Calculated properties

At the r²SCAN+rVV10 level, cubic K2LiEuCl6 (Fm-3m) shows a field gradient Vzz (K) of -0.123 ×10²¹ V/m², a field gradient's asymmetry (K) of 0.00, a quadrupole coupling size (K) of 0.179 MHz, a highest NQR line (K) of 0.090 MHz, a field gradient Vzz (Li) of 0.00 ×10²¹ V/m² and a field gradient Vzz (Cl) of 3.23 ×10²¹ V/m².
At the SevenNet-0 (machine-learned potential) level, orthorhombic PbTi2SnO6 (Amm2) (+1.2% equibiaxial strain in (001)) shows an energy relative to the unstrained cell of 1.788 meV/atom and a mean in-plane stress, positive in tension of 1.629 GPa.